Computed values

Ti2CO2 (R-3m), temperature: 600, doping: 20 by a constant relaxation time in r²SCAN with spin-orbit coupling => Seebeck coefficient with 10²⁰ electrons per cm³ at 600 K from the bands alone -347 μV/K, Seebeck coefficient with 10²⁰ holes per cm³ at 600 K from the bands alone 181 μV/K